Ba2Zn7F18 (P-1), at 300 K
functional: DFT (r2SCAN)
cubic anharmonic force as a percentage of the harmonic force at classical thermal displacements: 23
percentage contribution of four-phonon processes to the scattering of heat-carrying phonons: 7
Wigner coherence term as a percentage of total κL: 32